r2SCAN with HSE06 band edges gives the lead vacancy in Rb2Li14Pb3O14 in Immm, No. 71 (Wyckoff position 4i (0, 0, 0.23)) a number of unpaired electrons (q = +3) of 1, a number of unpaired electrons (q = +2) of 0.00, a number of unpaired electrons (q = +1) of 1, a number of unpaired electrons (q = 0) of 0.00, a number of unpaired electrons (q = -1) of 3 and a number of unpaired electrons (q = -2) of 2.
r2SCAN predicts that CaPtInSn in Cmc2_1, No. 36 has a wavelength of the reflectance dip of 520 nm and a reflectivity at the bottom of the spectral dip of 48 %.
r2SCAN predicts that bixbyite In2O3 in Ia-3, No. 206 has a specific heat capacity at 300 K of 0.362 J/(g K).
HSE06 predicts that C16H16Au2Cl4CuN10 in C2/m, No. 12 has a computed direct band gap of 4.01 eV and a computed band gap including spin-orbit coupling of 4.00 eV.
HSE06 with spin–orbit coupling predicts that BiScS3 in R3c has an intrinsic carrier concentration at 900 K of 1.1e+16 cm^-3.
r2SCAN gives HfNbSb in I4/mmm, No. 139 (remark: metallic, and in good metals electrons carry most of the heat) a K/μ of 3.60, a speed of longitudinal sound waves of 4.21 km/s, a S-wave velocity VS of 1.90 km/s, a mean sound velocity vm of 2.14 km/s, a T_Debye of 231 K and a minimum lattice thermal conductivity of 0.59 W/(m K).
r2SCAN gives SrMg2PtIn in I4mm a Drude plasma frequency of 5.58 eV, a √⟨v_F²⟩ of 7.51 ×10⁵ m/s, a ρ0 × λ of 12.6 ×10⁻¹⁶ Ω m², a plasma frequency along the direction where it is lowest of 5.44 eV, a largest principal plasma frequency of 5.84 eV and an electrical resistivity times electron mean free path (ρ·λ) for transport along the best axis of 12.6 ×10⁻¹⁶ Ω m².
r2SCAN+rVV10 gives InS in R3m, No. 160 (T = 300 K) a lattice thermal conductivity κL of an individual 100 nm crystallite along the a axis of 8.4 W/(m K), a lattice thermal conductivity along the b axis within a single 100 nm grain of 8.4 W/(m K) and a c-axis κph within one 100 nm crystallite of 0.97 W/(m K).
HSE06 gives cobalt incorporated on the silicon site in amorphous silicon-oxygen (33.3 at.% Si and 66.7 at.% O) (avg. over sites) (remark: this method failed its lab check; a learned potential made the glass; HSE06 spreads holes too much in silica) a defect U_eff, charge state -1 of 2.99 eV.
r2SCAN predicts that Sc2Fe5CoB2 in P4/mbm has a N_3d(EF) of Sc in states/(eV·Sc atom) of 0.36, a N_3d(EF) of Fe in states/(eV·Fe atom) of 0.94, a N_3d(EF) of Co in states/(eV·Co atom) of 0.41 and a N_2p(EF) of B in states/(eV·B atom) of 0.23.
r2SCAN+U gives Fe3O2F4 in C2/m, No. 12 a TCW of -679 K.
rVV10 predicts that the neutral sulfur vacancy (site 4 of 8) in TaWMo2S8 in Pm, No. 6 (24 atoms per supercell, pure elements as reference) has a ΔEf of 3.39 eV.
r2SCAN with spin–orbit coupling predicts that positive charge carriers (holes) in Ga2SiTe in I-42d, No. 122 (remark: The undoped crystal's own electrons and holes change the coefficient by 10 μV/K or more up to 10¹⁸ per cm³ at 900 K, and the second set's often at heavier doping and lower temperature too. Those values hang on the gap, and on giving electrons and holes the same relaxation time. r2SCAN usually makes a gap too narrow. HSE06 gives these bands a gap of 1.28 eV) has a thermopower S with 1e+18 carriers/cm³ at 300 K of 384 μV K⁻¹, a thermopower S with 1e+19 carriers/cm³ at 300 K of 216 μV K⁻¹, a thermopower S with 1e+20 carriers/cm³ at 300 K of 94 μV K⁻¹ and a thermopower S with 1e+21 carriers/cm³ at 300 K of 36 μV K⁻¹.
r2SCAN with spin–orbit coupling gives electron carriers in soluble anhydrite (CaSO4) in P6_222, No. 180 a thermopower S with 1e+18 carriers/cm³ at 600 K of -528 μV K⁻¹, a thermopower S with 1e+19 carriers/cm³ at 600 K of -332 μV K⁻¹, a thermopower S with 1e+20 carriers/cm³ at 600 K of -150 μV K⁻¹ and a thermopower S with 1e+21 carriers/cm³ at 600 K of -42 μV K⁻¹.
r2SCAN gives Ra2AcNbO6 in C2/m, No. 12 a formation energy relative to the convex hull of 0.0 meV atom⁻¹, a cohesive energy of 6.18 eV per atom, a ρ_calc of 8.30 g/cm^3 and a heat of formation with spin-orbit effects included of -3.188 eV per atom.
r2SCAN+U predicts that Ra2CuHgO4 in P4/mmm, No. 123 has a mean atomic volume of 19.3 Å³/atom.